DFT results

We ran r2SCAN+rVV10 shifted to the HSE06 gap on Rb$_2$S$_4$TiV (Fddd, no. 70) and found that its long-wavelength index of refraction is 2.15, its clamped-ion dielectric permittivity ε(∞) is 4.63, its refractive index at 589 nm is 2.31, its long-wavelength Δn is 0.460, its double refraction for 589 nm light is 0.833 and its direct optical absorption onset E$_{onset}$ at 1 μm⁻¹ is 1.86 eV.